Task: estimate the r2SCAN meta-GGA result for MgZnSe$_{2}$ (P3m1).
Answer: cell volume 98.06 Å³ and number of formula units Z 1

Q: What does DFT-LDA give for SnGeO$_{4}$ (P2$_{1}$/m)?
A: The cell volume is 140.5 Å³, the number of formula units Z is 2 and the volume per atom is 11.71 Å³.

Task: estimate the DFT (PBEsol) result for In4Sn (I4/m).
Answer: cell volume (10 atoms) 257.9 Å³

Task: estimate the DFT (PBE) result for HfMoN$_{2}$ (P$\bar{3}$m1).
Answer: cell volume 44.05 Å³, number of atoms in the cell 4 and volume per atom 11.01 Å³

Q: What does r2SCAN meta-GGA give for half-Heusler LiZnN?
A: The cell volume (Z = 4) is 115.6 Å³.

Task: estimate the r2SCAN+rVV10 result for Cu2RuS3 (Pca21).
Answer: cell volume 1056 Å³ and number of formula units Z 12

Task: estimate the r2SCAN meta-GGA result for NZP-type RbTi$_{2}$(PO$_{4}$)$_{3}$.
Answer: cell volume (hexagonal axes) 1423 Å³ and number of atoms in the cell 108

Task: estimate the r2SCAN meta-GGA result for Y$_{2}$NiRh (P4/mmm).
Answer: cell volume (Z = 1) 78.40 Å³ and volume per atom 19.60 Å³

Q: What does r2SCAN+D3(BJ)-ATM give for K$_{6}$OPo$_{2}$ (P$\bar{3}$m1)?
A: The cell volume (Z = 1) is 301.7 Å³ and the volume per atom is 33.52 Å³.

Task: estimate the PET-OMat-S (machine-learned potential) result for CsCdBr$_{3}$ (P6$_{3}$/mmc).
Answer: cell volume (Z = 2) 375.7 Å³

Task: estimate the r2SCAN meta-GGA result for CoNiSi$_{4}$ (R$\bar{3}$m).
Answer: cell volume (hexagonal axes, Z = 3) 227.4 Å³ and volume per atom 12.63 Å³

Q: What does r2SCAN meta-GGA give for HgSnGeO$_{5}$ (C2/c)?
A: The cell volume is 428.2 Å³ and the number of atoms in the cell is 32.

Task: estimate the PBEsol+D3(BJ) result for GaAl2As3 (I-4m2).
Answer: cell volume 268.5 Å³ and number of atoms in the cell 12

Q: What does r2SCAN meta-GGA give for ThB$_{2}$ (P6/mmm)?
A: The cell volume (3 atoms) is 40.89 Å³.

Task: estimate the r2SCAN+D3(BJ) result for Sb$_{2}$As$_{2}$Se$_{3}$Te$_{3}$ (R3m).
Answer: cell volume (hexagonal axes) 825.7 Å³ and number of atoms in the cell 30

Q: What does r2SCAN meta-GGA give for YCoZn2 (Cmcm)?
A: The cell volume is 273.8 Å³ and the number of formula units Z is 4.

Task: estimate the Stillinger-Weber (force field) result for Zn$_{2}$Hg$_{2}$TeSe$_{3}$ (Cm).
Answer: cell volume 423.2 Å³, number of formula units Z 2 and volume per atom 26.45 Å³

Task: estimate the DFT (PBEsol) result for Au$_{5}$NiAs (P4/mmm).
Answer: cell volume 120.8 Å³ and number of formula units Z 1

Q: What does r2SCAN+rVV10 give for MnTeF (P3m1) (remark: not the ground state)?
A: The cell volume (3 atoms) is 60.15 Å³.

Task: estimate the rev-vdW-DF2 result for Pt3PdTe8 (R-3m).
Answer: cell volume (hexagonal axes) 961.9 Å³ and number of atoms in the cell 36

Task: estimate the optPBE-vdW result for TiTaGe (P$\bar{6}$2m).
Answer: cell volume 149.3 Å³, number of atoms in the cell 9 and volume per atom 16.59 Å³

Task: estimate the DFT (PBE) result for InGaNAs (P3m1).
Answer: cell volume 78.84 Å³ and number of atoms in the cell 4

Q: What does r2SCAN meta-GGA give for La$_{4}$RuIr (C2/c)?
A: The cell volume (24 atoms) is 750.7 Å³.

Task: estimate the r2SCAN meta-GGA result for Ca$_{2}$OsN$_{4}$ (P2$_{1}$).
Answer: cell volume 220.9 Å³ and number of formula units Z 2

Q: What does PBEsol+SOC give for vacancy-ordered double perovskite Rb$_{2}$SnCl$_{6}$ (Fm$\bar{3}$m)?
A: The cell volume is 1031 Å³ and the number of formula units Z is 4.

Q: What does PET-MAD-S 1.6+D3(BJ) (machine-learned potential) give for SrPdCl6 (R-3)?
A: The cell volume (hexagonal axes) is 606.6 Å³, the number of formula units Z is 3 and the volume per atom is 25.27 Å³.

Task: estimate the r2SCAN+SOC result for VZnCd$_{2}$Ga$_{3}$ (C2/m).
Answer: cell volume (Z = 2) 247.3 Å³

Task: estimate the r2SCAN meta-GGA result for NdAlGe$_{2}$O$_{7}$ (P2$_{1}$/c).
Answer: cell volume 535.0 Å³, number of atoms in the cell 44 and volume per atom 12.16 Å³

Task: estimate the DFT (PBE) result for Lu5Y2Ir2S2 (Imm2).
Answer: cell volume 505.8 Å³ and number of atoms in the cell 22

Q: What does r2SCAN+rVV10 give for MoP2 (Cmc21)?
A: The cell volume (Z = 4) is 175.9 Å³.

Q: What does r2SCAN+rVV10 give for Lu$_{2}$ZrS$_{5}$ (Pnma)?
A: The cell volume (32 atoms) is 623.0 Å³.

Task: estimate the r2SCAN meta-GGA result for Hf2Mo3C5 (P63/mmc).
Answer: cell volume 222.4 Å³, number of atoms in the cell 20 and volume per atom 11.12 Å³